1. Ni9Mg2Pr [R-3m]: DFT (r2SCAN) volume of the conventional unit cell (hexagonal axes, Z = 3) 480.2 Å³
2. Cu3HgO2 [P2]: DFT (PBEsol) unit-cell volume (12 atoms) 174.4 Å³
3. InGeTe3 [R-3]: r2SCAN+rVV10 cell volume V (hexagonal axes, 30 atoms) 954.3 Å³
4. IrV3Zr2 [P63/mmc]: PET-OMAD-S (machine-learned potential) unit cell volume 191.3 Å³, number of atoms in the cell 12
5. Zn3MgSeTe3 [P3m1]: DFT (r2SCAN) cell volume V 226.2 Å³, number of formula units Z 1
6. Al3Y2 [Fdd2]: DFT (r2SCAN) unit cell volume (40 atoms) 902.0 Å³
7. AlCuY [P-62m]: SevenNet-l3i5 (machine-learned potential) unit cell volume (Z = 3) 172.8 Å³
8. Li4H [P-3m1]: r2SCAN+rVV10 unit-cell volume 75.65 Å³, number of atoms in the cell 5
9. Ta2PdSe6 [C2/m]: rev-vdW-DF2 volume of the conventional unit cell (Z = 2) 392.2 Å³
10. Cu2Ti [Cmcm]: vdW-DF-cx volume of the unit cell (Z = 4) 155.8 Å³
11. Pd3ZrTe2Se6 [P1]: DFT (PBEsol) volume of the conventional unit cell 260.3 Å³, number of formula units Z 1
12. GaZnAgSe3 [Cm]: hybrid DFT (HSE06) conventional cell volume 293.9 Å³, number of atoms in the cell 12
13. Ir5CoNb2 [I4/mmm]: hybrid DFT (HSE06) cell volume V 227.3 Å³, number of atoms in the cell 16
14. Mg2PBr [P-6m2]: DFT (r2SCAN) volume of the unit cell (Z = 1) 97.24 Å³, volume per atom 24.31 Å³
15. HfZrTi2As2 [I4mm]: DFT (r2SCAN) cell volume V 209.6 Å³, number of atoms in the cell 12
16. CdHg3S2Se2 [Cmm2]: DFT (r2SCAN) unit cell volume 443.3 Å³, number of formula units Z 2, volume per atom 27.70 Å³
17. Hf2TeSe [Pc]: N12-SX unit-cell volume 169.7 Å³, number of atoms in the cell 8
18. TaSI3 [P2/c]: r2SCAN+rVV10 volume of the unit cell (20 atoms) 679.8 Å³
19. In6TiHfSc4 [I4/mmm]: hybrid DFT (HSE06) (remark: doubtful) conventional cell volume (24 atoms) 520.6 Å³
20. AlRh3Pt [Imm2]: SevenNet-l3i5 (machine-learned potential) (remark: doubtful: it relaxed to a cell whose proportions differ from the given one's by over 8%) unit cell volume (10 atoms) 145.1 Å³
21. La2TaAsO8 [Cm]: DFT (PBE) cell volume V 317.7 Å³, number of atoms in the cell 24
22. alpha-B [R-3m]: DFT (r2SCAN) unit cell volume (hexagonal axes) 260.1 Å³, number of atoms in the cell 36
23. ScBiSrBaO6 [F-43m]: DFT (r2SCAN) unit cell volume 575.2 Å³, number of atoms in the cell 40
24. NiScP [F-43m]: DFT (r2SCAN) unit cell volume (12 atoms) 180.4 Å³